Computed values

Compound, Space group, Case, Functional, Remark, Result
scandium orthovanadate, Cmcm, 300 K, r2SCAN, -, a-axis lattice thermal conductivity of a single 100 nm grain 8.7 W m⁻¹ K⁻¹; intragrain lattice thermal conductivity along b for a grain size of 100 nm 4.6 W m⁻¹ K⁻¹; lattice thermal conductivity along the c axis within a single 100 nm grain 7.6 W m⁻¹ K⁻¹
UCaCsBr6, P-31c, -, r2SCAN+U, -, formation energy from the elements -2.04 eV per atom
Ag2Cu2AlInGa2Se4Te4, C2, +1% biaxial strain in the (100) plane, r2SCAN, -, average volume per atom 27.1 Å3/atom
Pd2Co, C2/m, -, r2SCAN, -, compression modulus 176 GPa
TiNa6Cl8, R-3m, -, r2SCAN+U, -, average volume per atom 23.3 Å3/atom
ThTeO5, C2/c, -, r2SCAN, -, average electron effective mass 0.52 m_e
Sc6Ge2SiTe3, C2/m, -, r2SCAN, -, DOS(E_F) 0.14 per eV per atom
Mo2ZnO7, P21, -, r2SCAN shifted to the HSE06 gap, -, long-wavelength index of refraction 1.87; high-frequency dielectric constant 3.50; real part of the complex refractive index at 589 nm 1.92; zero-frequency electronic birefringence Δn(0) 0.091; Δn at 589 nm 0.098; Abbe number 25
InBaF5, Immm, -, r2SCAN, -, energy separation ΔE to the next valence band 0.09 eV
GaRh6Mg5, Immm, -, r2SCAN, -, average volume per atom 14.5 Å3/atom
SrUI6, C2/c, -, r2SCAN+rVV10, -, computed E_g^dir 0.94 eV; bandgap calculated with spin–orbit coupling (SOC) 0.77 eV
Sn3La4Sr2O2, I4/mmm, -, r2SCAN, -, solar absorptivity of the opaque material 59 %; visible light transmittance of a 10 nm film 34 %; width of the photon-energy range with hyperbolic dispersion 0.00 eV; mean imaginary part of the interband dielectric function from 800 to 2500 nm 14
Sn7Ge4Pb, P3m1, -, r2SCAN, -, computed E_gap 0.00 eV
InPt2Y, Amm2, -, r2SCAN, -, average volume per atom 20.4 Å3/atom
AgSnO5As, C2/c, "Mn at the Sn position (Mn_Sn), in equilibrium with the competing phases the host would decompose into", r2SCAN with HSE06 band edges, further charges may be stable, "formation energy (charge -1, Fermi level at VBM) 1.87 eV"
InCuNiNb, F-43m, -, HSEsol, -, "elastic stiffness coefficient c44 99.67 GPa; ν (Hill average) 0.338; speed of sound (longitudinal, polycrystalline) 5.294 km/s; transverse acoustic velocity v_T in polycrystalline form 2.619 km/s; θ_D from the mean sound velocity 359.4 K"
NbZnF6, P312, (0001) plane strained biaxially by +1.6%, r2SCAN, -, minimum optical phonon frequency ω_min at the Γ point (imaginary modes negative) 94.60 cm⁻¹
MoTmO4F, P21/c, -, r2SCAN, -, average electron effective mass 4.10 m_e
HfMn4Al, F-43m, -, r2SCAN, -, principal component of the electric field gradient at the hafnium site -5.33 ×10²¹ V/m²; hafnium electric field gradient (EFG) asymmetry parameter 0.00; size of the Hf NMR quadrupolar coupling C_Q 434 MHz; highest-frequency Hf NQR line 93.1 MHz; principal component of the electric field gradient at the manganese site -4.08 ×10²¹ V/m²; manganese electric field gradient (EFG) asymmetry parameter 0.62
ZnTaTi, Cmme, -, r2SCAN, -, Zn–Zn nearest-neighbor distance 2.62 angstrom; shortest Ti–Zn distance 2.75 angstrom; Ta–Ta nearest-neighbor distance 2.77 angstrom
(010)-oriented ZnGeAsP surface, Cc, -, r2SCAN, -, surface IP 5.36 eV
(111)-oriented Cd2Au3K surface, Cmcm, -, r2SCAN, -, specific surface energy 0.57 J/m²
D022 Mn3Ge, -, -, r2SCAN, -, vibrational Helmholtz energy A_vib at 50 K 37 meV/atom; vibrational Helmholtz energy A_vib at 100 K 35 meV/atom; vibrational Helmholtz energy A_vib at 200 K 21 meV/atom; vibrational Helmholtz energy A_vib at 298 K -3 meV/atom; vibrational Helmholtz energy A_vib at 600 K -120 meV/atom; vibrational Helmholtz energy A_vib at 1000 K -334 meV/atom
CuPd2Si4, R-3m, -, r2SCAN, -, partial DOS of Pd 4d states at E_F per eV and Pd atom 0.17; partial DOS of Cu 3d states at E_F per eV and Cu atom 0.11; partial DOS of Si 3p states at E_F per eV and Si atom 0.33
Ga2CuRh, I-4m2, -, r2SCAN, -, average volume per atom 13.4 Å3/atom
C6H4Br2O, P21/c, -, r2SCAN+rVV10, -, "a-axis hole effective mass 3.5 m_e; m*_h,b 4.2 m_e; hole effective mass m_h* normal to the (001) plane 12 m_e"
Sr4MnFe3O12, Im-3m, -, r2SCAN+U, -, elastic stiffness C11 281 GPa; elastic stiffness C12 98.7 GPa; elastic stiffness C44 112 GPa
Zn2Cu2PdTi2, R-3m, "neutral Zn on the Pd site (Zn_Pd), 28-atom supercell, referenced to the pure elements", r2SCAN+D3(BJ), doubtful: it includes the strain energy of another functional's geometry, energy of formation 0.71 eV
OsBa2LiN4, P21/m, -, r2SCAN, -, net magnetic moment μ 0.00 μ_B/atom
VPbO3Cl, Pnma, -, optB88-vdW, -, formation energy from the elements -2.12 eV per atom
GaCu2Ba, R-3m, -, r2SCAN, -, average QTAIM charge of Ba 1.16 e; average QTAIM charge of Cu -0.42 e; average QTAIM charge of Ga -0.31 e
Cr3Lu2O12, Fddd, Ag interstitial (Ag_i), r2SCAN, may include the filling of a band, binding energy E_b of one inserted Ag atom 0.03 eV